Compound, Space group, Theory, Density of states at the Fermi energy including spin-orbit interaction [per eV per atom]
La2Pt3ZnGa4, P-4m2, r2SCAN meta-GGA, 0.57
intermetallic Li4RhPdTl2, "P-4m2, No. 115", r2SCAN meta-GGA, 0.39
Sr2Pd3Bi, R-3m, r2SCAN meta-GGA, 0.38
TiW2Se2S4, P3m1, r2SCAN+rVV10, 0.07